crystal & theory & remark & result \\
\hline
fcc copper(111) on hexagonal BaAgSb(0001) & r2SCAN+rVV10 & this method failed a lab check: work of separation & ideal work of separation (W_sep) 0.821 J m-2 \\
rhombohedral gallium oxide (01-12) on orthorhombic iron diselenide (010) & r2SCAN+rVV10 & - & ideal work of separation (W_sep) 1.05 J m-2; minimum distance across the interface d_min 2.16 Å; interface dipole -0.31 eV \\
Fm-3m HfN(100) on I41/amd YVO4(110) & r2SCAN+rVV10 & this method failed a lab check: work of separation & ideal work of separation (W_sep) 1.68 J m-2 \\
hexagonal Nb₂AlC(0001) on indium monoselenide (0001) [P6₃/mmc] & r2SCAN+rVV10 & this method failed a lab check: work of separation & ideal work of separation (W_sep) 2.10 J m-2 \\
I4/mcm Ni2B(101) on Fm-3m Au(111) & r2SCAN+rVV10 & - & ideal work of separation (W_sep) 3.04 J m-2; minimum distance across the interface d_min 2.19 Å; Φ(Ni₂B) − Φ(Au) -0.32 eV \\
cubic strontium selenide (100) on cubic zirconia(111) & r2SCAN+rVV10 & - & ideal work of separation (W_sep) 0.590 J m-2; minimum distance across the interface d_min 2.55 Å; interface dipole -0.671 eV \\
zinc-blende zinc telluride (110) on β-Mg₂V₂O₇(001) & r2SCAN+rVV10 & - & ideal work of separation (W_sep) 0.29 J m-2; minimum distance across the interface d_min 2.01 Å; interface dipole 0.66 eV \\
cubic cadmium selenide (110) on cubic cadmium sulfide (110) & r2SCAN+rVV10 & - & ideal work of adhesion 1.07 J m-2; closest atomic contact across the interface 2.52 Å; interface dipole 0.05 eV \\